DFT results

According to r²SCAN+rVV10, PbNb2CCl2 (space group P-3m1) has an average volume per atom of 20.1 Å³/atom.
According to PBEsol, Fe3Co (space group Pmma) has a spin polarization P close to the Fermi level of -2.77 % and a highest spin moment of any atom of 2.618 Bohr magnetons.
At the r2SCAN level, BaSrBiTaO6 (space group F-43m) shows a ρ of 7.54 g/cc, a formation energy with respect to competing phases of 97 meV atom⁻¹ and a cohesive energy of 5.81 eV/atom.
At the DD-r²SCANH with spin-orbit coupling level, La2O2(C4O4) (space group C2/m) shows a calculated band-gap energy of 5.26 eV.